{"formula": "ordered Na1.5Li0.5Se", "sg": "P-4m2, #115", "xc": "DFT-PBEsol", "elastic stiffness constant C13 [GPa]": 15.88, "elastic stiffness constant C33 [GPa]": 49.93, "elastic stiffness constant C44 [GPa]": 10.88, "ν_VRH": 0.286, "longitudinal sound velocity vl (polycrystalline) [km/s]": 4.102, "transverse elastic wave velocity in the polycrystal [km/s]": 2.246}
{"formula": "Hf5Mn4Ru", "sg": "P4/mmm, #123", "xc": "DFT-PBEsol", "elastic stiffness constant C13 [GPa]": 108.1, "elastic stiffness constant C33 [GPa]": 315.3, "elastic stiffness constant C44 [GPa]": 58.08, "highest spin magnetic moment among all atomic sites [Bohr magnetons]": 0.920, "ν_VRH": 0.314, "longitudinal sound velocity vl (polycrystalline) [km/s]": 4.612}
{"formula": "Pd2PtSn", "sg": "P4/mmm, #123", "xc": "rVV10", "elastic stiffness constant C13 [GPa]": 124.3, "elastic stiffness constant C33 [GPa]": 216.7, "elastic stiffness constant C44 [GPa]": 69.71, "ν_VRH": 0.338, "longitudinal sound velocity vl (polycrystalline) [km/s]": 4.253, "transverse elastic wave velocity in the polycrystal [km/s]": 2.105}
{"formula": "CaMg5P4", "sg": "P-3m1, #164", "xc": "DFT-PBEsol", "elastic stiffness constant C13 [GPa]": 31.59, "elastic stiffness constant C33 [GPa]": 100.9, "elastic stiffness constant C44 [GPa]": 38.79, "ν_VRH": 0.259, "longitudinal sound velocity vl (polycrystalline) [km/s]": 6.815, "transverse elastic wave velocity in the polycrystal [km/s]": 3.889}
{"formula": "ZrZn2Sb", "sg": "I-4m2", "xc": "DFT-PBEsol", "elastic stiffness constant C13 [GPa]": 56.59, "elastic stiffness constant C33 [GPa]": 200.7, "elastic stiffness constant C44 [GPa]": 72.61, "isotropically averaged Drude plasma energy [eV]": 4.205, "intraband plasma frequency ωp (E ∥ ab) [eV]": 4.548, "Drude ħω_p (c-axis component) [eV]": 3.414}
{"formula": "MgZn3SeTe3", "sg": "R3m, #160", "xc": "DFT-PBEsol", "elastic stiffness constant C13 [GPa]": 29.25, "elastic stiffness constant C33 [GPa]": 85.55, "elastic stiffness constant C44 [GPa]": 17.19, "ν_VRH": 0.314, "longitudinal sound velocity vl (polycrystalline) [km/s]": 3.877, "transverse elastic wave velocity in the polycrystal [km/s]": 2.021}
{"formula": "ordered Sn0.2Si0.8C", "sg": "R3m, #160", "xc": "GFN1-xTB (tight binding)", "elastic stiffness constant C13 [GPa]": 81.16, "elastic stiffness constant C33 [GPa]": 424.2, "elastic stiffness constant C44 [GPa]": 91.90, "ν_VRH": 0.247, "Vickers hardness (empirical model) [GPa]": 18.36, "longitudinal sound velocity vl (polycrystalline) [km/s]": 9.341}
{"formula": "BaCa2Sb2", "sg": "P-3m1, #164", "xc": "DFT-PBEsol", "elastic stiffness constant C13 [GPa]": 22.55, "elastic stiffness constant C33 [GPa]": 40.82, "elastic stiffness constant C44 [GPa]": 24.97, "ν_VRH": 0.268, "longitudinal sound velocity vl (polycrystalline) [km/s]": 3.701, "transverse elastic wave velocity in the polycrystal [km/s]": 2.084}
{"formula": "AlHfTaO6", "sg": "P4_2nm, #102", "xc": "DFT-PBEsol", "elastic stiffness constant C13 [GPa]": 145.8, "elastic stiffness constant C33 [GPa]": 484.0, "elastic stiffness constant C44 [GPa]": 114.9, "ν_VRH": 0.281, "longitudinal sound velocity vl (polycrystalline) [km/s]": 6.834, "transverse elastic wave velocity in the polycrystal [km/s]": 3.775}
{"formula": "Mg2NaAlTe4", "sg": "I-42m, #121", "xc": "DFT-PBEsol", "elastic stiffness constant C13 [GPa]": 28.51, "elastic stiffness constant C33 [GPa]": 29.77, "elastic stiffness constant C44 [GPa]": 14.21, "ν_VRH": 0.372, "longitudinal sound velocity vl (polycrystalline) [km/s]": 3.363, "transverse elastic wave velocity in the polycrystal [km/s]": 1.518}
{"formula": "Y2PtTe", "sg": "R-3m", "xc": "DFT-PBEsol", "elastic stiffness constant C13 [GPa]": 58.25, "elastic stiffness constant C33 [GPa]": 117.5, "elastic stiffness constant C44 [GPa]": 38.04, "isotropically averaged Drude plasma energy [eV]": 3.159, "intraband plasma frequency ωp (E ∥ ab) [eV]": 2.921, "Drude ħω_p (c-axis component) [eV]": 3.589}
{"formula": "CsMg4SbBi2", "sg": "P4/mmm, #123", "xc": "DFT-r2SCAN", "elastic stiffness constant C13 [GPa]": 10.60, "elastic stiffness constant C33 [GPa]": 32.28, "elastic stiffness constant C44 [GPa]": 11.97, "ν_VRH": 0.220, "longitudinal sound velocity vl (polycrystalline) [km/s]": 3.031, "transverse elastic wave velocity in the polycrystal [km/s]": 1.817}
{"formula": "HfTiMoCu", "sg": "P4mm, #99", "xc": "DFT-PBEsol", "elastic stiffness constant C13 [GPa]": 108.0, "elastic stiffness constant C33 [GPa]": 207.8, "elastic stiffness constant C44 [GPa]": 50.15, "ν_VRH": 0.346, "longitudinal sound velocity vl (polycrystalline) [km/s]": 4.694, "transverse elastic wave velocity in the polycrystal [km/s]": 2.276}